TaZrC2 (P-4m2) by DFT-PBEsol => unit cell volume (Z = 1) 59.32 Å³
KRbNaInF6 (#216) by hybrid DFT (HSE06) => unit cell volume (Z = 4) 655.9 Å³
Cr3Sn (#223) by hybrid DFT (HSE06) => unit cell volume 105.3 Å³, number of atoms in the cell 8
Ac2CoMnO6 (C2/m) by r²SCAN+U => unit cell volume 246.0 Å³, number of atoms in the cell 20
CuZn4As3 (#187) by DFT-PBEsol => conventional cell volume 139.9 Å³, number of formula units Z 1
MoAl5 (#150) by EAM (force field) => unit cell volume 1023 Å³, number of atoms in the cell 60
Zr2PtPdAl2 (#38) by DFT (r2SCAN) => unit cell volume 206.5 Å³, number of formula units Z 2, volume per atom 17.20 Å³
CdGeO3 (#15) by DFT (r2SCAN) => volume of the conventional unit cell 520.8 Å³, number of formula units Z 8
Mg2NiZn3 (#166) by DFT (r2SCAN) => unit cell volume (hexagonal axes) 268.7 Å³, number of atoms in the cell 18
UTi2 (#227) by DFT-PBEsol => cell volume V (24 atoms) 426.6 Å³
Hg3SSeTe (P3m1) by DFT-PBE => volume of the conventional unit cell 188.9 Å³, number of atoms in the cell 6
TaRh (#129) by DFT-PBEsol => unit cell volume (Z = 2) 63.02 Å³
NaInS2 (#166) by DFT-PBEsol => unit-cell volume (hexagonal axes) 248.0 Å³, number of atoms in the cell 12
Mg5S4Te (#82) by DFT-PBEsol => volume of the conventional unit cell 486.7 Å³, number of formula units Z 2
NbCd3 (#221) by DFT (LDA) => volume of the conventional unit cell 73.83 Å³, number of formula units Z 1
RhSi (#14) by r²SCAN-L => unit cell volume (8 atoms) 108.1 Å³